r2SCAN+rVV10 run on CsAlS2 (No. 15) finished: E_form = -1.56 eV/atom
hybrid DFT (HSE06) run on Rb2NaAs (No. 63) finished: E_form = -0.35 eV/atom
MACE-MPA-0 (machine-learned potential) run on Hf2GeSiO8 (No. 82) finished: E_form = -3.03 eV/atom
DFT (PBE) run on MgZr2ON2 (No. 139) finished: E_form = -1.94 eV/atom